Simulation summary

r²SCAN with spin–orbit coupling predicts that Hf2ZrNiPd3As4 [Pm] (remark: The undoped crystal's own electrons and holes change the coefficient by 10 μV/K or more up to 10²⁰ per cm³ at 300 K, up to 10²¹ at 600 K and up to 10²¹ at 900 K, and the second set's often at heavier doping and lower temperature too. Those values, of which some even have their sign reversed, hang on the overlap, and on giving electrons and holes the same relaxation time. r2SCAN can close a real gap. HSE06 gives these bands no gap) has a undoped conductivity over relaxation time (best conducting, 300 K) of 28 ×10¹⁸ per Ω m s, a undoped conductivity over relaxation time (best conducting, 600 K) of 32 ×10¹⁸ per Ω m s, a undoped conductivity over relaxation time (best conducting, 900 K) of 37 ×10¹⁸ per Ω m s, a undoped conductivity over relaxation time (second, 300 K) of 15 ×10¹⁸ per Ω m s, a undoped conductivity over relaxation time (second, 600 K) of 17 ×10¹⁸ per Ω m s and a undoped conductivity over relaxation time (second, 900 K) of 20 ×10¹⁸ per Ω m s.

r²SCAN gives RbAu(N3)4 [C2/c] a field gradient Vzz (Rb) of 1.90 ×10²¹ V/m², a field gradient's asymmetry (Rb) of 0.12, a quadrupole coupling size (Rb) of 6.13 MHz and a highest NQR line (Rb) of 3.07 MHz.

r²SCAN+U predicts that AcVAsO6 [P312] has a formation energy of -2.59 eV/atom.

GGA-PBEsol predicts that the iron aluminum silicide FeAlSi2 [Cmcm] (+1.5% uniaxial strain along [001]) has a calculated band gap of 0.00 eV.

r²SCAN gives a (1 0 0) slab of tantalum vanadium oxide Ta9VO25 [I-4] (O-terminated, with Ta (out of TaO), O (out of TaO2), half a layer of O, TaO (out of TaO2), O (out of TaO) and O beneath) an outer atoms move out from slab middle (O) of 0.26 Å.

r²SCAN+rVV10 gives I-42m Cu2ZnGeS4(001) on Pnma SrH2(100) a work of separation of 1.08 J/m², a shortest distance across of 1.58 Å and an interface dipole of 0.717 eV.

r²SCAN with spin–orbit coupling predicts that Tl3Ge2Br7 [I4/mmm] has a valence spin splitting of 0.00 meV, a valence spin splitting coefficient α of 0.00 eV Å, a conduction spin splitting of 0.00 meV and a conduction spin splitting coefficient α of 0.00 eV Å.

HSE predicts that C20H14F2N2 [P21/c] has a calculated band gap of 2.46 eV.

r²SCAN predicts that ordered YAs0.8P0.2 [I4/m] has a field gradient Vzz (As) of 0.40 ×10²¹ V/m², a field gradient's asymmetry (As) of 0.17, a quadrupole coupling size (As) of 3.02 MHz, a highest NQR line (As) of 1.52 MHz, a field gradient Vzz (P) of 0.36 ×10²¹ V/m² and a field gradient's asymmetry (P) of 0.00.

PBEsol+DMFT predicts that the Hf-Mn-Au compound HfMnAu4 [C2/m] has a largest lasting moment of a d shell in the paramagnet of 3.931 μB and a largest instantaneous moment of a d shell of 4.013 μB.

r²SCAN+rVV10 gives I41md NbAs (101) grown on P6/mmm MgB2 (10-11) a work of separation of 2.14 J/m², a shortest distance across of 2.03 Å and a contact potential of 0.92 eV.

vdW-DF predicts that Cu2CdSiO4 [C2/m] has a calculated smallest direct gap of 1.104 eV.

HSE gives the Li_Ga-C_N complex in wurtzite GaN [P63mc] (remark: C_N–Li_Ga(+3) can rearrange into a lower defect; C_N–Li_Ga can rearrange into a lower defect; the host may rearrange around C_N(+3)) a binding energy (positive if they attract) (C_N(+3) + Li_Ga(0) → C_N–Li_Ga(+3)) of 5.82 eV.

HSE06 with spin–orbit coupling predicts that hole-type charge carriers in LaPS [Pnma] has a Seebeck coefficient at 300 K (doping 1e+18 per cm³) of 641 μV/K, a Seebeck coefficient at 300 K (doping 1e+19 per cm³) of 442 μV/K, a Seebeck coefficient at 300 K (doping 1e+20 per cm³) of 246 μV/K and a Seebeck coefficient at 300 K (doping 1e+21 per cm³) of 73 μV/K.

r²SCAN gives the scandium platinum aluminum germanide Sc3PtAl3Ge2 [P-62m] a volume of 17.5 Å³/atom.

GGA-PBEsol gives Sn2Cd2Se3Te [Pm] (on the lattice of Zn2Cd2Se3Te) a lowest optical phonon at the zone centre (negative if imaginary) of 21.11 cm⁻¹.